{"compound": "hexagonal InN(11-20)/tetragonal InGaP2(100) [zincblende (110)] heterojunction", "method": "r2SCAN+rVV10 with HSE06 band edges", "valence band offset (InN relative to InGaP2) [eV]": -0.54, "conduction band offset (InN relative to InGaP2) [eV]": -1.64}
{"compound": "Fm-3m GeTe(100) on P63/mmc CaIn2P2(10-10)", "method": "r2SCAN+rVV10 with HSE06 band edges", "valence band offset (GeTe relative to CaIn2P2) [eV]": -0.55, "conduction band offset (GeTe relative to CaIn2P2) [eV]": -1.41}
{"compound": "tetragonal AgGaTe2(110)/monoclinic AlNbO4(20-1) heterojunction, lattice match 3", "method": "r2SCAN+rVV10 with HSE06 band edges", "valence band offset (AgGaTe2 relative to AlNbO4) [eV]": 2.00, "conduction band offset (AgGaTe2 relative to AlNbO4) [eV]": -2.06}
{"compound": "tetragonal ZnSnSb2(101)/orthorhombic Cu3AsS4(010) heterojunction", "method": "r2SCAN+rVV10 with HSE06 band edges", "valence band offset (ZnSnSb2 relative to Cu3AsS4) [eV]": 0.75, "conduction band offset (ZnSnSb2 relative to Cu3AsS4) [eV]": 0.15}
{"compound": "F-43m InSb(110) on Ia-3 Pr2O3(110)", "method": "r2SCAN+rVV10 with HSE06 band edges", "remark": "4f levels left out", "valence band offset (InSb relative to Pr2O3) [eV]": 2.28, "conduction band offset (InSb relative to Pr2O3) [eV]": -2.68}
{"compound": "tetragonal ZnSnAs2(110)/tetragonal AlGaAs2(112) [zincblende (110)] heterojunction, lattice match 3", "method": "HSE", "remark": "not checked against measurements", "valence band offset (ZnSnAs2 relative to AlGaAs2) [eV]": 0.37, "conduction band offset (ZnSnAs2 relative to AlGaAs2) [eV]": -0.73}
{"compound": "orthorhombic RuP2(101)/orthorhombic Pb2OClF(010) heterojunction", "method": "r2SCAN+rVV10 with HSE06 band edges", "valence band offset (RuP2 relative to Pb2OClF) [eV]": 1.86, "conduction band offset (RuP2 relative to Pb2OClF) [eV]": -0.427}
{"compound": "tetragonal InGaP2(001) [zincblende (100)]/trigonal TiS2(0001) heterojunction", "method": "r2SCAN+rVV10 with HSE06 band edges", "valence band offset (InGaP2 relative to TiS2) [eV]": 0.17, "conduction band offset (InGaP2 relative to TiS2) [eV]": 1.34}